Computed values

orthorhombic Th2GaP [Cmcm] was studied in r²SCAN, where its modulus of rigidity (G) equals 48 GPa and its tensile modulus equals 124 GPa.